Simulation summary

When orthorhombic Sc3RhGa2AlSn2 [Amm2, orthorhombic] is calculated with DFT-r2SCAN, the Fermi-level density of states is 0.29 per eV per atom.
When Pt4AuZn10 [R-3m] is calculated with DFT-r2SCAN, the Fermi-level density of states is 0.27 per eV per atom.
We ran DFT-r2SCAN on orthorhombic strontium aluminum germanide Sr4Al5Ge6 [Cmc21, orthorhombic] and found that its Fermi-level density of states is 0.26 per eV per atom.
When tetragonal scandium iridium phosphide ScIr5P [P4/mmm, tetragonal] is calculated with DFT-r2SCAN, the Fermi-level density of states is 0.68 per eV per atom.